DFT results

## CuO in P42/mmc, neutral O vacancy, O-rich
r²SCAN results
defect formation energy: 2.72 eV

## Sn3RuLa in #223, neutral Ru vacancy, at the Ru-rich extreme
r²SCAN results
defect formation energy: 1.33 eV

## AlCu2Pt in #119, neutral Cu-on-Pt antisite defect, relative to the pure elements, supercell of 32 atoms
HSE results
remark: doubtful: it includes the strain energy of another functional's geometry
defect formation energy: 1.49 eV

## In4CdMgO8 in #160, neutral interstitial In, relative to the pure elements, supercell of 28 atoms
r2SCAN+D3(BJ)-ATM results
defect formation energy: 4.35 eV

## La8Sn5Te in I-4, neutral La vacancy (site 1 of 2), 28-atom cell, from the pure elements
r²SCAN results
defect formation energy: 2.13 eV

## RhMgSi2 in #63, neutral Rh-on-Si antisite defect, relative to the pure elements, supercell of 32 atoms
TM results
remark: doubtful: it includes the strain energy of another functional's geometry
defect formation energy: 0.42 eV

## SrBiNO5 in P1, neutral O vacancy (site 5 of 6), 32-atom cell, from the pure elements
r2SCAN+D3(BJ)-ATM results
defect formation energy: 4.18 eV

## Al3GaIn2Sb6 in #25, neutral Al vacancy (site 2 of 2), relative to the pure elements, supercell of 48 atoms
r²SCAN results
remark: doubtful
defect formation energy: 2.70 eV

## Hf2ZrTiS8 in P3m1, neutral S vacancy (site 1 of 8), 36-atom cell, from the pure elements
r2SCAN+D3(BJ) results
defect formation energy: 3.90 eV

## BiBa2KO in #123, neutral K vacancy, relative to the pure elements, supercell of 40 atoms
HSE results
remark: doubtful: it includes the strain energy of another functional's geometry
defect formation energy: 1.73 eV

## WMn3O6 in #146, neutral Mn vacancy (site 1 of 3), relative to the pure elements, supercell of 40 atoms
GGA-PBEsol results
defect formation energy: 0.61 eV

## L10 IrMn, neutral Mn vacancy, at the Mn-rich extreme
r²SCAN results
defect formation energy: 3.39 eV